Computed values

Task: estimate the at 0 K, r2SCAN result for zinc-blende magnesium selenide.
Answer: largest linear electro-optic coefficient at constant strain 0.15 pm/V, maximum clamped EO figure of merit n³r/εr (εr in the field direction) 0.20 pm/V and clamped Pockels figure of merit n³r maximised over direction 1.4 pm/V

Q: What does at 0 K, r2SCAN give for MgP2 [Pna21, No. 33]?
A: The largest linear electro-optic coefficient at constant strain is 3.74 pm/V, the maximum clamped EO figure of merit n³r/εr (εr in the field direction) is 8.01 pm/V and the clamped Pockels figure of merit n³r maximised over direction is 69.6 pm/V.